First-principles data

1. triclinic Na4S20W5 (No. 1): r2SCAN+rVV10 calculated density 4.29 g/cm^3, energy relative to competing phases 52 meV atom⁻¹, atomisation energy per atom 4.45 eV/atom
2. Cu2Zr2O5 (P-1): r2SCAN calculated density 5.29 g/cm^3, energy relative to competing phases 63 meV atom⁻¹, atomisation energy per atom 6.31 eV/atom
3. trigonal Ag2Co3Ni3 (No. 156): r2SCAN calculated density 9.520 g/cm^3, average nearest-neighbor distance ⟨dNN⟩ 2.482 Å, a 2.601 Å, c-axis length 16.92 Å, average Ni-site bond length (12 nearest neighbors) 2.579 Å
4. tetragonal AuBa4Zn (No. 123): r2SCAN+rVV10 calculated density 5.39 g/cm^3
5. rhombohedral IrPdTe6 (No. 148): r2SCAN+rVV10 calculated density 8.74 g/cm^3
6. Li2TlBi (P63/mmc): r2SCAN+rVV10 calculated density 7.84 g/cm^3, energy relative to competing phases 33 meV atom⁻¹, atomisation energy per atom 2.43 eV/atom, DOS at the Fermi level 0.01 per eV per atom
7. monoclinic Al3MoW2 (No. 10): r2SCAN calculated density 9.772 g/cm^3, average nearest-neighbor distance ⟨dNN⟩ 2.656 Å, a 2.710 Å, unit-cell parameter b 4.549 Å, c-axis length 7.545 Å, lattice parameter β (conventional cell) 95.79 °
8. orthorhombic NiO5Te2 (No. 62): r2SCAN+U calculated density 5.68 g/cm^3, energy relative to competing phases 8 meV atom⁻¹ [expt.: density 5.71 g/cm³ (single crystal)]